{"compound": "MgBe2Te3", "space_group": "Cc", "method": "HSE06", "Heyd–Scuseria–Ernzerhof (HSE06) bulk modulus B [GPa]": 51, "HSE06 shear modulus G [GPa]": 28, "Young's modulus E from the HSE06 hybrid functional [GPa]": 71}